With r²SCAN+rVV10, we obtain for Hf4InS8 (R-3m) a ρ × λ (worst axis) of 593 ×10⁻¹⁶ Ω m².

With r2SCAN, we obtain for ordered Ba0.5Ca0.5Ga (Cmcm) a ρ × λ (worst axis) of 168 ×10⁻¹⁶ Ω m².

Calculations on Ta4ZnSi (P4/mcc) with r2SCAN yield a ρ × λ (worst axis) of 19.6 ×10⁻¹⁶ Ω m².

Calculations on Ga2Sn5Y4 (P2/m) with r2SCAN yield a ρ × λ (worst axis) of 44.2 ×10⁻¹⁶ Ω m².

With r2SCAN, we obtain for La2Ni3P4 (P-4m2) a ρ × λ (worst axis) of 33.5 ×10⁻¹⁶ Ω m².

Calculations on Au7Bi2Ga (P-4m2) with r2SCAN yield a ρ × λ (worst axis) of 30.9 ×10⁻¹⁶ Ω m².

Calculations on Ga8In3 (Immm) with r2SCAN yield a ρ × λ (worst axis) of 16.4 ×10⁻¹⁶ Ω m².

With r2SCAN, we obtain for Co5Ti4V3 (Amm2) a ρ × λ (worst axis) of 28.7 ×10⁻¹⁶ Ω m².

With r2SCAN, we obtain for Au3Ti4V (P4/mmm) a ρ × λ (worst axis) of 25.9 ×10⁻¹⁶ Ω m² and a current spin polarization of 7 %.

Calculations on Bi3C2La7 (Cmmm) with r²SCAN+rVV10 yield a ρ × λ (worst axis) of 123 ×10⁻¹⁶ Ω m².

With r2SCAN, we obtain for Ta3Nb2B6 (Cmmm) a ρ × λ (worst axis) of 14.4 ×10⁻¹⁶ Ω m².

With r2SCAN, we obtain for AgPdMoO5 (C2/c) a ρ × λ (worst axis) of 997 ×10⁻¹⁶ Ω m² and a current spin polarization of -100 %.

Calculations on Co6FeNi5 (Immm) with r2SCAN yield a ρ × λ (worst axis) of 8.70 ×10⁻¹⁶ Ω m² and a current spin polarization of 74 %.

Calculations on Ni9YZr2 (P4/mmm) with r2SCAN yield a ρ × λ (worst axis) of 33.1 ×10⁻¹⁶ Ω m².

Calculations on LaIn (P4/mmm) with r2SCAN yield a ρ × λ (worst axis) of 37.4 ×10⁻¹⁶ Ω m².

With r2SCAN, we obtain for Mn3NiRh4 (Pmmm) a ρ × λ (worst axis) of 10.8 ×10⁻¹⁶ Ω m² and a current spin polarization of -6 %.